DFT results

| compound | symmetry | functional | result |
|---|---|---|---|
| cristobalite-like GeSe2 | No. 122 | HSE06+D3 | unit cell volume (12 atoms) 306.5 Å³; volume per atom 25.54 Å³ |
| TiSSe | No. 156 | PBE+D3(BJ) | unit cell volume 58.11 Å³; number of atoms in the cell 3 |
| Li4Al3H12(BH4) | No. 82 | r2SCAN | unit cell volume 617.3 Å³; number of formula units Z 2 |
| PtPd3 | No. 187 | EAM (force field) | unit cell volume (Z = 1) 59.24 Å³ |
| HgZnSe2 | No. 8 | r2SCAN | unit cell volume 208.2 Å³; number of formula units Z 2; volume per atom 26.03 Å³ |
| La3Zn3Si2Ge | R32 | r2SCAN+SOC | unit cell volume (hexagonal axes) 615.7 Å³; number of atoms in the cell 27; volume per atom 22.81 Å³ |
| Re6AlGe | No. 200 | PBEsol | unit cell volume 115.8 Å³; number of atoms in the cell 8; volume per atom 14.48 Å³ |
| Pb6SSe4Te | No. 156 | PBEsol | unit cell volume (12 atoms) 344.9 Å³ |